Calculated properties

DFT-PBEsol predicts that SrBeSbH (P3m1, trigonal) has a refractive index √ε∞ (PBEsol) of 3.21 and a lowest momentum-conserving phonon energy for the band-edge transition of 9.8 meV.